Computed values

r2SCAN meta-GGA run on Sr8Cr3N8 (C2/m) finished: valence-band separation Ev1 − Ev2 within the VBM spin channel = 0.02 eV
r2SCAN meta-GGA run on Cs3CuHg2F9 (C2/m) finished: valence-band separation Ev1 − Ev2 within the VBM spin channel = 0.53 eV
r²SCAN+U run on BaSr2MnO5 (No. 140) finished: valence-band separation Ev1 − Ev2 within the VBM spin channel = 0.15 eV
r²SCAN+rVV10 run on Bi4MnSe7 (C2/m) finished: valence-band separation Ev1 − Ev2 within the VBM spin channel = 0.12 eV
r2SCAN meta-GGA run on Cs3Ag2CdF9 (No. 164) finished: valence-band separation Ev1 − Ev2 within the VBM spin channel = 0.08 eV
r2SCAN meta-GGA run on RbFeNpN3 (P-1) finished: valence-band separation Ev1 − Ev2 within the VBM spin channel = 0.15 eV
r²SCAN+rVV10 run on C5H4MnN2O5 (No. 4) finished: valence-band separation Ev1 − Ev2 within the VBM spin channel = 0.22 eV
r2SCAN meta-GGA run on Li2ReF6 (P42/mnm) finished: valence-band separation Ev1 − Ev2 within the VBM spin channel = 0.08 eV
r2SCAN meta-GGA run on Tl2CrHf2S6 (No. 12) finished: valence-band separation Ev1 − Ev2 within the VBM spin channel = 1.21 eV
r2SCAN meta-GGA run on lammerite (Cu3(AsO4)2) (P21/c) finished: valence-band separation Ev1 − Ev2 within the VBM spin channel = 0.16 eV
r²SCAN+U run on Ba2NiPoO6 (No. 12) finished: valence-band separation Ev1 − Ev2 within the VBM spin channel = 0.13 eV
r²SCAN+U run on diuranium oxide phosphate (No. 64) finished: valence-band separation Ev1 − Ev2 within the VBM spin channel = 0.00 eV